Computed values

We ran SevenNet-0 (machine-learned potential) on WMo2 (space group Cmcm) and found that its unit-cell volume (Z = 4) is 192.8 Å³. When beta-SrBr2 (space group Fm-3m, No. 225) is calculated with LDA, the unit cell volume is 372.8 Å³ and the number of atoms in the cell is 12.